DFT results

orthorhombic SrN6(001) with a tetragonal Ba3In2O6(001) overlayer by r2SCAN+rVV10 → work of separation W_sep 0.39 J/m², closest atomic contact across the interface 2.54 Å, interface dipole potential -1.33 eV
AgS3Br [#2] by r2SCAN+rVV10 → CBM effective mass 0.96 m0
IrN2 (iridium pernitride) [#14] by r2SCAN+SOC (remark: The undoped crystal's own electrons and holes change the coefficient by 10 μV/K or more up to 10¹⁹ per cm³ at 600 K and up to 10²⁰ at 900 K, and the second set's often at heavier doping and lower temperature too. Those values hang on the gap, and on giving electrons and holes the same relaxation time. r2SCAN usually makes a gap too narrow. HSE06 gives these bands a gap of 1.10 eV) → ni at 300 K 8e+15 per cm³, ni at 600 K 2.5e+18 per cm³, ni at 900 K 2.5e+19 per cm³
LaPdGa6 [#123], (0 0 1) slab, a half-occupied layer of La termination above Ga by r2SCAN → tensile surface stress τ averaged over in-plane directions 2.4 N/m